Calculated properties

1. InGaN2 (R3m), +3.6% uniaxial strain along [0001], other dimensions held: PET-OMat-S (machine-learned potential) energy relative to the unstrained cell 15.81 meV/atom, uniaxial stress, positive in tension 9.885 GPa
2. rock-salt MgS (Fm-3m), +4.5% shear strain between [110] and [001]: MACE-MPA-0 (machine-learned potential) energy relative to the unstrained cell 6.109 meV/atom, shear stress 2.461 GPa
3. In5P4As (Imm2, #44), uniaxially strained by +3% along [010]: GGA-PBE energy relative to the unstrained cell 5.784 meV/atom, uniaxial stress, positive in tension 2.254 GPa
4. GaBAsSb (R3m), +1.6% biaxial strain in the (0001) plane: LDA energy relative to the unstrained cell 6.335 meV/atom, mean in-plane stress, positive in tension 3.113 GPa
5. hawleyite (CdS), under biaxial strain of +0.75% in the (110) plane: LDA energy relative to the unstrained cell 0.674 meV/atom, mean in-plane stress, positive in tension 0.729 GPa
6. InGaAl2P4 (P-42m, #111), uniaxially strained by -2.4% along [001]: GFN1-xTB (tight binding) energy relative to the unstrained cell 2.365 meV/atom, uniaxial stress, positive in tension -1.336 GPa
7. zinc-blende GaSb (F-43m), -1.2% biaxial strain in the (001) plane: PET-OMAD-S (machine-learned potential) energy relative to the unstrained cell 1.863 meV/atom, mean in-plane stress, positive in tension -0.881 GPa
8. GeSi3 (P3m1, #156), -3% biaxial (0001) strain at constant perpendicular cell length: GGA-PBE energy relative to the unstrained cell 27.52 meV/atom, mean in-plane stress, positive in tension -7.332 GPa
9. bcc W, under biaxial strain of -2% in the (111) plane: MACE-MPA-0 (machine-learned potential) energy relative to the unstrained cell 24.02 meV/atom, mean in-plane stress, positive in tension -12.39 GPa
10. Ga4P2AsSb (Cm, #8), +1.5% shear deformation between [100] and [010]: PET-MAD-S 1.6 (machine-learned potential) energy relative to the unstrained cell 0.566 meV/atom, shear stress 0.509 GPa
11. SiGe (P-3m1, #164), under uniaxial strain of +3.6% in the [0001] direction, other dimensions fixed: r²SCAN energy relative to the unstrained cell 16.12 meV/atom, uniaxial stress, positive in tension 6.623 GPa
12. Ta4BC (I422), +2.25% shear strain between [001] and [100]: PET-OMAD-S (machine-learned potential) energy relative to the unstrained cell 2.951 meV/atom, shear stress 3.255 GPa
13. L10 NiFe, under biaxial strain of -1% in the (001) plane: EAM (force field) energy relative to the unstrained cell 1.211 meV/atom, mean in-plane stress, positive in tension -1.955 GPa
14. zinc blende CdSe (F-43m, #216), +2.4% biaxial (001) strain at constant perpendicular cell length: Stillinger-Weber (force field) energy relative to the unstrained cell 11.88 meV/atom, mean in-plane stress, positive in tension 2.741 GPa
15. HfSiC2 (P-4m2), -2% uniaxial strain along [100]: GGA-PBE energy relative to the unstrained cell 4.703 meV/atom, uniaxial stress, positive in tension -5.360 GPa
16. Sb2Te3 (R-3m, #166), -4.5% biaxial (0001) strain at constant perpendicular cell length: LDA energy relative to the unstrained cell 46.24 meV/atom, mean in-plane stress, positive in tension -5.674 GPa